{"compound": "trigonal BaSi2", "space_group": "P-3m1", "method": "linear response in PBEsol", "dimensionless e-ph coupling constant": 0.40}
{"compound": "orthorhombic Th3Si2S", "space_group": "Immm, orthorhombic", "method": "Eliashberg theory (on r²SCAN's linear response, with PBEsol's spin-orbit correction)", "electronic heat capacity coefficient calculated with r2SCAN, after any correction for spin-orbit interaction [mJ/(mol K²)]": 10.10, "anisotropic Eliashberg Tc with the r2SCAN functional (incl. SOC correction, if any) [K]": 0.0, "dimensionless e-ph coupling constant": 0.32, "r2SCAN superconducting transition temperature from isotropic Eliashberg theory including any spin-orbit correction [K]": 0.0, "product λ⟨ω²⟩ of EPC constant and mean square phonon frequency in r2SCAN, with any SOC correction [meV²]": 157, "logarithmically averaged phonon energy ħω_log [meV]": 16.0}
{"compound": "rhombohedral NaHF2", "space_group": "R-3m, rhombohedral", "system": "n-type conduction", "method": "HSE06+SOC", "maximum PF/τ at 300 K [×10¹⁰ W/(m K² s)]": 3.3, "maximum PF/τ at 600 K [×10¹⁰ W/(m K² s)]": 9.3, "maximum PF/τ at 900 K [×10¹⁰ W/(m K² s)]": 17}
{"compound": "triclinic Bi3Ba3O8", "space_group": "P-1, triclinic", "method": "r²SCAN+U", "G [GPa]": 35, "Young's modulus [GPa]": 92}
{"compound": "monoclinic Rb2GeTe2Se", "space_group": "C2/m, monoclinic", "method": "r²SCAN+rVV10", "formation energy from the elements [eV/atom]": -0.84}
{"compound": "GaN", "system": "complex formed by Ga-site Mg and N-site As", "method": "DFT-HSE06", "remark": "As_N–Mg_Ga can rearrange into a lower defect; shallow levels aren't counted", "lowest stable charge state [e]": -1}
{"compound": "monoclinic Ga2Si2O7", "space_group": "P2_1/c, monoclinic", "system": "T = 600 K", "method": "DFT-r2SCAN", "cubic force at classical thermal amplitudes (% of harmonic)": 18, "100 × τ_4ph⁻¹/τ_total⁻¹ for heat-carrying modes": 11, "coherence contribution to lattice thermal conductivity in percent": 13}
{"compound": "orthorhombic AgCsCl2", "space_group": "Cmcm, orthorhombic", "system": "Ag monovacancy, Δμ at the growth limit of lowest defect ΔH_f", "method": "r²SCAN+rVV10 with HSE06 band edges", "remark": "further charges may be stable", "defect formation enthalpy with the Fermi energy at midgap [eV]": -0.17}